First-principles data

Ca3 In2 Zn2 (Cmmm) was studied in r²SCAN, where its d_NN(Zn–Zn) equals 2.50 Å, its nearest-neighbour Zn–In distance equals 3.02 Å, its nearest-neighbour Ca–Zn distance equals 3.10 Å and its nearest-neighbour Ca–In distance equals 3.33 Å.
Within r²SCAN, Cu1 S3 Sr1 Zr1 (Cmcm) is found to have a nearest-neighbour Cu–S distance of 2.30 Å, a nearest-neighbour Zr–S distance of 2.64 Å and a nearest-neighbour Sr–S distance of 3.00 Å.
Cd1 Mg2 O6 Os1 (R3) was studied in r²SCAN, where its nearest-neighbour Os–O distance equals 1.91 Å, its nearest-neighbour Mg–O distance equals 2.00 Å and its nearest-neighbour Cd–O distance equals 2.17 Å.
Within r²SCAN, Bi1 Np2 O9 Tl3 (P-3m1) is found to have a nearest-neighbour Np–O distance of 2.02 Å, a nearest-neighbour Bi–O distance of 2.34 Å and a nearest-neighbour Tl–O distance of 3.04 Å.
Ga1 Pt1 Rh4 Zn2 (P4/mmm) was studied in r²SCAN, where its nearest-neighbour Rh–Ga distance equals 2.56 Å, its nearest-neighbour Rh–Zn distance equals 2.56 Å and its nearest-neighbour Rh–Pt distance equals 2.68 Å.
β-LiPb (Pm-3m) was studied in r²SCAN, where its nearest-neighbour Li–Pb distance equals 3.07 Å.
Ge1 Sb1 (P-3m1) was studied in r2SCAN+rVV10, where its d_NN(Ge–Ge) equals 2.45 Å and its nearest-neighbour Ge–Sb distance equals 2.68 Å.
Ba2 Cl11 Cr2 Rb1 (I4/mmm) was studied in r2SCAN+U+rVV10, where its nearest-neighbour Cr–Cl distance equals 2.32 Å, its nearest-neighbour Ba–Cl distance equals 3.30 Å and its nearest-neighbour Rb–Cl distance equals 3.50 Å.
Cu2 Se1 Te2 (P-1) was studied in r²SCAN, where its nearest-neighbour Cu–Se distance equals 2.35 Å and its nearest-neighbour Cu–Te distance equals 2.54 Å.
LaMg4Ag (P-62m) was studied in r²SCAN, where its nearest-neighbour Mg–Ag distance equals 2.70 Å and its nearest-neighbour La–Ag distance equals 3.17 Å.
Within r²SCAN, Co1 Ni5 S8 (F-43m) is found to have a nearest-neighbour Co–S distance of 2.18 Å and a nearest-neighbour Ni–S distance of 2.18 Å.
Zr2Ni3Ga5 (Cmc21) was studied in r²SCAN, where its nearest-neighbour Ni–Ga distance equals 2.36 Å and its nearest-neighbour Zr–Ni distance equals 2.62 Å.